{"compound": "La5Ir2O12", "space_group": "C2/m", "method": "r²SCAN", "m_e* (DOS) [m_e]": 13, "electron effective density of states (Nc) at 300 K [cm^-3]": 1.2e+21, "CB1–CB2 separation within the CBM spin channel [eV]": 0.04, "hole effective mass [m_e]": 5.2, "m*_DOS,h [m_e]": 7.2, "300 K effective density of valence-band states N_V [cm^-3]": 4.9e+20}